Simulation summary

Formula & Symmetry & Functional & Average longitudinal optical (LO) phonon energy [meV] \\
\hline
MgIn$_{2}$HfO$_{6}$ & R3 & r²SCAN & 73 \\
BiIn$_{2}$SbO$_{8}$ & Cmmm & r²SCAN & 58 \\
BaGeN2 & Cmce & r²SCAN & 45 \\
Zn$_{2}$SiS$_{4}$ & I-42m & r²SCAN & 39 \\
ZnBeSe2 & Cm & r²SCAN & 42 \\
Ba2CdWO6 & C2/m, #12 & r²SCAN & 59 \\
Ca2AlSbO6 & P21/c & r²SCAN & 76 \\
Ag$_{3}$CrO$_{4}$F & P-43m & r²SCAN & 35 \\